At the r²SCAN level, triclinic Ti-Ta-W compound Ti5Ta4W2 (space group P-1, triclinic) shows a resistivity times mean free path along worst axis of 16.6 ×10⁻¹⁶ Ω m².
At the r²SCAN+rVV10 level, monoclinic calcium bismuth phosphide Ca6Bi2P (space group P21/c, monoclinic) shows a resistivity times mean free path along worst axis of 694 ×10⁻¹⁶ Ω m² and a spin polarisation of current of 5 %.